First-principles data

formula & symmetry & theory & result \\
\hline
RbTlMgF4 & I4mm & DFT-r2SCAN & cell volume V (Z = 2) 228.2 Å³ \\
La2Pd6Au & P-3m1 & DFT-r2SCAN & cell volume V 176.8 Å³; number of formula units Z 1; volume per atom 19.64 Å³ \\
rhombohedral Al₂Au₂Li₂Sr & R3̄m & DFT-PBEsol & cell volume V (hexagonal axes, 21 atoms) 426.3 Å³ \\
Ca2RuZn3 & R-3m & DFT-r2SCAN & cell volume V (hexagonal axes, Z = 3) 334.4 Å³; volume per atom 18.58 Å³ \\
orthorhombic Pb₂AcNaSe₃S & Imm2 & DFT-HSE06 & cell volume V 462.4 Å³; number of atoms in the cell 16 \\
Zr2Ni3Sn2 & R3m & DFT-PBEsol & cell volume V (hexagonal axes, Z = 3) 350.0 Å³ \\
TaTiO4 & Cmmm & DFT-PBEsol & cell volume V 133.5 Å³; number of atoms in the cell 12 \\
triclinic C₈H₈N₂O₂ & P1̄ & r2SCAN+rVV10 & cell volume V 346.0 Å³; number of formula units Z 2 \\
cubic ZnTi₃C & Pm3̄m & DFT-PBEsol & cell volume V (Z = 1) 69.95 Å³ \\
cubic MoGe & Pm3̄m & MS2 & cell volume V 29.55 Å³; number of atoms in the cell 2 \\
trigonal Sn₂Sb₂Te₅ & P3̄m1 & r2SCAN+rVV10 & cell volume V 290.6 Å³; number of atoms in the cell 9 \\
NiAs-type SnPt & P6₃/mmc & AM05 & cell volume V (Z = 2) 79.86 Å³ \\
rhombohedral barium fluorosilicate & R3̄ & r2SCAN+rVV10 & cell volume V (hexagonal axes) 302.9 Å³; number of atoms in the cell 24 \\
orthorhombic Sn₃HfSe₈ & Cmmm & DFT-PBEsol & cell volume V 604.9 Å³; number of atoms in the cell 24; volume per atom 25.20 Å³ \\
cubic Mg₆Sb₂N & Fm3̄m & DFT-HSE06 & cell volume V (36 atoms) 696.8 Å³; volume per atom 19.35 Å³ \\
tetragonal Au₄Ag₂Sr & I4/mmm & r2SCAN+rVV10 & cell volume V 278.6 Å³; number of formula units Z 2 \\